Calculated properties

LiTlS2 [P-3m1] was studied in r2SCAN+rVV10, where its D_calc equals 5.79 g cm⁻³, its decomposition energy (negative if stable) equals 84 meV atom⁻¹ and its cohesive energy (E_coh) equals 3.18 eV atom⁻¹.
Within r²SCAN, Al3CoTi2 [P6_3/mmc, no. 194] is found to have a volume-specific absorption cross-section σ_abs/V of a small sphere in H₂O (400–700 nm) of 15 μm²/μm³ and a volume-specific absorption cross-section σ_abs/V of a small sphere in H₂O (700–1350 nm) of 4.3 μm²/μm³.